Computed values

| Crystal | Symmetry | Method | Remark | Result |
|---|---|---|---|---|
| Sn$_{3}$HfSe$_{8}$ | P$\bar{3}$m1 | PET-OMat-S+D3(BJ) (machine-learned potential) | - | conventional cell volume 305.9 Å³; number of formula units Z 1 |
| wurtzite GaAs | P63mc | PBEsol | - | conventional cell volume 90.72 Å³; number of formula units Z 2 |
| In$_{5}$Cu$_{3}$Ni$_{2}$ | Cm | r2SCAN | - | conventional cell volume 332.6 Å³; number of atoms in the cell 20 |
| TaVTi4Ga2 | I4/mmm | HSE06 | doubtful | conventional cell volume 259.0 Å³; number of formula units Z 2 |